Simulation summary

Formula, Space group, System, Theory, Remark, Highest-frequency Γ mode without LO–TO splitting [cm-1]
VMo3Cu4Al4, I4mm, pressurized to 16 GPa, r2SCAN, without LO-TO splitting, 361